Computed values

orthorhombic PbVO3Cl(100) surface (space group Pnma), top layer Pb, then O, from the bulk band edges by r²SCAN+rVV10 => E_vac − E_CBM 4.25 eV
orthorhombic HgZn2O3(010) surface (space group Fdd2), slab thickness = 15.3 Å by BEEF-vdW => E_vac − E_CBM 5.43 eV
Ba2GeTe2Se2 (space group P21/m), (10-1) surface, ending in Ba over Te, from the bulk band edges by r²SCAN+rVV10 => E_vac − E_CBM 3.11 eV
high-pressure orthorhombic FeP4(110) surface, slab thickness = 8.9 Å by DFT-LDA => E_vac − E_CBM 4.97 eV
α-SrMnO3(10-11) surface (space group P6_3/mmc), top layer SrO2 (out of SrO3), then Sr, from the bulk band edges by r²SCAN+U => E_vac − E_CBM 2.63 eV
beta-ZnB4O7(110) surface, top layer BO, then 3 O, from the bulk band edges by hybrid DFT (HSE06) => E_vac − E_CBM 0.58 eV
triclinic SrCaCu(PO4)2(001) surface (space group P-1), top layer Sr, then 2 O, from the bulk band edges by hybrid DFT (HSE06) => E_vac − E_CBM 2.39 eV
B2 BaTe(110) surface, top layer BaTe, then BaTe, from the bulk band edges by hybrid DFT (HSE06) => E_vac − E_CBM 2.63 eV [experiment: BaTe (cubic, Fm-3m): surface electron affinity = 1.43 eV (298 K)]
InGaSb2 (space group Pmc21), (110) surface, 11.6 Å film by DFT-LDA => E_vac − E_CBM 4.24 eV
GdMoO4Cl (space group C2/m), (001) surface, ending in O over Mo, from the bulk band edges by DFT (r2SCAN) => E_vac − E_CBM 5.16 eV
monoclinic Sr6Sc2Al4O15(100) surface (space group C2), top layer O, then SrScO and Al, from the bulk band edges by hybrid DFT (HSE06) => E_vac − E_CBM -0.09 eV
monoclinic Mg(ClO4)2(001) surface (space group P2_1/c), top layer a half-occupied layer of O, then a half-occupied layer of O, a half-occupied layer of Cl, a half-occupied layer of O, a half-occupied layer of O and Mg, from the bulk band edges by DFT (r2SCAN) => E_vac − E_CBM 2.68 eV
monoclinic Cu2ZnSiSe3S(11-1) surface (space group Cm), top layer Cu, then Se, from the bulk band edges by DFT (r2SCAN) => E_vac − E_CBM 4.39 eV
monoclinic KHgSbS3(111) surface (space group C2/c), top layer S, then Hg, from the bulk band edges by r²SCAN+rVV10 => E_vac − E_CBM 2.98 eV
triclinic ZnMoO4(010) surface (space group P-1), top layer a half-occupied layer of O, then ZnO (out of Zn2MoO2), Mo, O, a half-occupied layer of O and 2 O, from the bulk band edges by hybrid DFT (HSE06) => E_vac − E_CBM 3.63 eV
CdHgZn2Te4 (space group Cm), (010) surface, 4.4 Å film by hybrid DFT (HSE06) => E_vac − E_CBM 3.00 eV
Sc2Te5O13 (space group P-1), (001) surface, ending in Te (out of TeO) over O (out of TeO) and O, from the bulk band edges by r²SCAN+rVV10 => E_vac − E_CBM 2.24 eV
K2CdGeSe4, (100) thin film, thickness ≈ 8 Å, indices referred to the ordered cell by HISS+SOC => E_vac − E_CBM 3.54 eV
α-UO3(10-10) surface (space group P-3m1), slab thickness = 19.5 Å by rVV10+U => E_vac − E_CBM 5.80 eV
monoclinic C3H5LiO4(10-2) surface (space group P2_1/c), top layer a half-occupied layer of H, then LiO, from the bulk band edges by r²SCAN+rVV10 => E_vac − E_CBM 1.02 eV
rhombohedral Ba2MgB6O12(0001) surface (space group R-3), top layer Ba, then B3O6, from the bulk band edges by hybrid DFT (HSE06) => E_vac − E_CBM -0.80 eV
orthorhombic YbBr2(010) surface (space group Pbca), slab thickness = 13.5 Å by DFT (r2SCAN) => E_vac − E_CBM 3.53 eV
tetragonal ordered ZnSn0.5Si0.5P2(001) surface (space group I-4), top layer a half-occupied layer of P, then ZnSn, from the bulk band edges by DFT (r2SCAN) => E_vac − E_CBM 4.05 eV
2H delafossite CuCrO2(11-20) surface, top layer CuCrO2, then CuCrO2, from the bulk band edges by hybrid DFT (HSE06) => E_vac − E_CBM 1.86 eV
monoclinic RhSi3P3(100) surface (space group P2_1), top layer a half-occupied layer of Si, then P, P, Si and Si, from the bulk band edges by DFT (r2SCAN) => E_vac − E_CBM 4.08 eV
cubic CuBC4N4(110) surface (space group P-43m), top layer N, then C, from the bulk band edges by DFT (r2SCAN) => E_vac − E_CBM 3.90 eV
zinc-blende GaSb(110) surface, top layer GaSb, then GaSb, from the bulk band edges by hybrid DFT (HSE06) => E_vac − E_CBM 3.91 eV [experiment: surface electron affinity = 4.06 eV (single crystal, (110) face, photoelectric threshold minus gap)]
monoclinic Cs2OsO2F4(010) surface (space group C2/m), slab thickness = 12.6 Å by DFT (r2SCAN) => E_vac − E_CBM 3.96 eV
tetragonal MnAlSi(001) surface (space group I4mm), top layer Si, then Mn, from the bulk band edges by DFT (r2SCAN) => E_vac − E_CBM 4.05 eV
orthorhombic TiSn3O8(011) surface (space group Immm), top layer 2 O, then TiSn, from the bulk band edges by hybrid DFT (HSE06) => E_vac − E_CBM 5.07 eV
monoclinic Ta2S3(110) surface (space group P2_1/m), slab thickness = 8.6 Å by DFT (PBEsol) => E_vac − E_CBM 3.33 eV
triclinic AuSnF6(212) surface (space group P-1), top layer F, then 2 F, from the bulk band edges by hybrid DFT (HSE06) => E_vac − E_CBM 6.45 eV